Computed values

Crystal, Symmetry, Functional, Result
elpasolite Cs2NaBiCl6, -, r2SCAN, conventional cell volume (Z = 4) 1293 Å³
MnHg2TeO6, P-1, PBE+U, unit cell volume (Z = 2) 330.4 Å³; volume per atom 16.52 Å³
SrPd2Bi2, P2_1/m, r2SCAN+rVV10, cell volume V 251.8 Å³; number of atoms in the cell 10
KTlMnF6, P-31c, r2SCAN+U, conventional cell volume (18 atoms) 316.3 Å³
SrFe2Sb2, P-3m1, MS-B86bl, unit cell volume (5 atoms) 123.5 Å³
CaSnO3, R-3, rigid-ion Morse (force field), conventional cell volume (hexagonal axes) 401.2 Å³; number of atoms in the cell 30
Sn6GeSi5, P3m1, PBEsol, unit-cell volume (12 atoms) 324.5 Å³
PdAuIn, Imma, PET-OMat-S (machine-learned potential), unit cell volume 257.5 Å³; number of formula units Z 4